We ran r²SCAN on Ca7 Pd4 Sn13 (P4/m, #83) and found that its average Bader volume of Ca is 15.3 Å3, its average Bader volume of Pd is 24.1 Å3 and its average Bader volume of Sn is 31.4 Å3. We ran r2SCAN+rVV10 on Sr2CaBr6 (P42/mnm) and found that its average Bader volume of Sr is 19.7 Å3, its average Bader volume of Ca is 13.9 Å3 and its average Bader volume of Br is 45.1 Å3. When Al1 La3 Sn3 (C2/m, #12) is calculated with r²SCAN, the average Bader volume of La is 26.1 Å3, the average Bader volume of Al is 19.2 Å3 and the average Bader volume of Sn is 36.6 Å3. When Li2 Mn1 Se4 U1 (P2/m, #10) is calculated with r²SCAN, the average Bader volume of Li is 4.0 Å3, the average Bader volume of Mn is 12.9 Å3, the average Bader volume of U is 20.3 Å3 and the average Bader volume of Se is 33.8 Å3.